Zr3Si2 (P4/mbm)
functional: rev-vdW-DF2
magnetic moment: 0.00 μB/atom

K5PdO2I (P4/mmm)
functional: r²SCAN+rVV10
mean Bader charge (K): 0.77 e
mean Bader charge (Pd): -0.37 e
mean Bader charge (O): -1.33 e
mean Bader charge (I): -0.83 e

NaLi3B2F10 (C2/m)
functional: G0W0+BSE
binding energy of the lowest direct exciton: 2.136 eV
energy of the lowest bright exciton: 10.14 eV
refractive index at 589 nm with excitons: 1.336

β-Cu2HgI4
functional: r²SCAN+rVV10
gap slope with pressure: 5.1 meV/GPa
calculated gap slope with log volume: -0.12 eV
calculated least direct gap slope with log volume: -0.12 eV
hydrostatic bulk modulus: 24.3 GPa

HoMgIn (P-62m), (10-10) surface, ending in Mg over In and, on the other side, ending in HoMgIn over Mg
functional: DFT (r2SCAN)
mean surface energy: 1.25 J/m²
mean tensile surface stress averaged over directions: 0.6 N/m

Ba3Eu2Si2N6 (C2/c)
functional: DFT (r2SCAN)
electrons per atom (filled shells, Ba 5p): 5.9
band centre from the valence band top (filled shells, Ba 5p): -13.99 eV
electrons per atom (filled shells, Eu 5d): 1.2
band centre from the valence band top (filled shells, Eu 5d): -3.42 eV
electrons per atom (filled shells, Eu 4f): 6.8
band centre from the valence band top (filled shells, Eu 4f): -0.32 eV

calcium boride CaB6 (Pm-3m)
functional: DFT (LDA)
lattice constant a: 4.088 Å
measured: a = 4.145 Å (cubic)

gallium selenide GaSe (C2/m)
functional: r²SCAN+rVV10
energy above hull: 17 meV/atom
cohesive energy: 3.53 eV/atom
density: 5.00 g/cm³
measured: GaSe (hexagonal, P63/mmc): density 5.03 g/cm³